Calculated properties

- V$_{4}$Rh$_{5}$ in I4/mmm, tetragonal: r2SCAN density of states at the Fermi level 0.84 per eV per atom
- CaPtAuIn$_{2}$ in P4/nmm, tetragonal: r2SCAN density of states at the Fermi level 0.47 per eV per atom
- ScRhSb in F-43m: r2SCAN density of states at the Fermi level 0.86 per eV per atom
- calcium pernitride (CaN$_{2}$) in I4/mmm, tetragonal: r2SCAN density of states at the Fermi level 0.090 per eV per atom
- Sr$_{3}$Ir$_{2}$Ga$_{4}$ in C2/m, monoclinic: r2SCAN density of states at the Fermi level 0.54 per eV per atom
- YPd$_{9}$Bi$_{2}$ in P4/mmm, tetragonal: r2SCAN density of states at the Fermi level 0.38 per eV per atom
- YRhB$_{4}$ in I4/mmm, tetragonal: r2SCAN density of states at the Fermi level 0.17 per eV per atom
- BaSrPtZn in R3m, rhombohedral: r2SCAN+rVV10 density of states at the Fermi level 0.51 per eV per atom
- VCo$_{2}$Al$_{3}$ in P4/mmm, tetragonal: r2SCAN density of states at the Fermi level 0.32 per eV per atom
- ZrPt$_{5}$As in P4/mmm, tetragonal: r2SCAN density of states at the Fermi level 0.36 per eV per atom
- RhPd3Cu12 in P4/mmm: r2SCAN density of states at the Fermi level 0.49 per eV per atom
- AgAl$_{4}$ in I4/mmm, tetragonal: r2SCAN density of states at the Fermi level 0.35 per eV per atom